- Lu3BiSe2 (P-3m1): r2SCAN convex hull distance ΔE_hull 55 meV atom⁻¹, energy of cohesion 4.84 eV atom⁻¹, N(EF) 0.38 per eV per atom, band value of the electronic specific heat coefficient 5.34 mJ/(mol K²), mass density 10.09 g/cm³, ΔHf (incl. SOC) -1.440 eV atom⁻¹
- TiCN2 (P2/c), double counting: fixed, bands: r2scan, kelvin: 600: r2SCAN+DMFT at 600 K with a fixed double counting magnetic-ion contribution to the states at the poorer edge of the DMFT gap (0 if there is no gap or a wide band sets it) 0.00 %, electronic heat capacity coefficient by DMFT 4 mJ/(mol K²)
- Mn2CoB2 (Cmmm): r2SCAN, harmonic, at constant volume harmonic phonon specific heat Cph at 298 K using the r2SCAN functional 93.0 J/(mol K)
- ZrAsF (P4/nmm): PET-MAD, harmonic, on a structure that the potential relaxed and DFT didn't upper edge divided by lower edge of the lowest-frequency gap in the phonon spectrum computed with a machine-learning force field (1 without a gap) 1, MLIP zero-point energy E_ZPE 37.7 meV atom⁻¹, vibrational entropy at 298 K from a machine-learning potential 84.6 J/(mol K)
- Ca8PtAg2 (Cm): r2SCAN convex hull distance ΔE_hull 71 meV atom⁻¹, energy of cohesion 2.85 eV atom⁻¹, N(EF) 0.69 per eV per atom, band value of the electronic specific heat coefficient 17.8 mJ/(mol K²), mass density 3.36 g/cm³, ΔHf (incl. SOC) -0.285 eV atom⁻¹
- CoNi4Ir2 (C2/m): r2SCAN convex hull distance ΔE_hull 33 meV atom⁻¹, energy of cohesion 5.36 eV atom⁻¹, N(EF) 0.87 per eV per atom, band value of the electronic specific heat coefficient 14.42 mJ/(mol K²), mass density 13.59 g/cm³, ΔHf (incl. SOC) 0.008 eV atom⁻¹
- Sr2V3O9 (Cc): r2SCAN+U lattice vibrational entropy at 50 K 25 J/(mol K), lattice vibrational entropy at 100 K 85 J/(mol K), lattice vibrational entropy at 200 K 203 J/(mol K), lattice vibrational entropy at 298 K 298 J/(mol K), lattice vibrational entropy at 600 K 503 J/(mol K), lattice vibrational entropy at 1000 K 671 J/(mol K)
- marinite Li2Co(SO4)2: r2SCAN+U lattice vibrational entropy at 50 K 12 J/(mol K), lattice vibrational entropy at 100 K 51 J/(mol K), lattice vibrational entropy at 200 K 135 J/(mol K), lattice vibrational entropy at 298 K 209 J/(mol K), lattice vibrational entropy at 600 K 382 J/(mol K), lattice vibrational entropy at 1000 K 532 J/(mol K)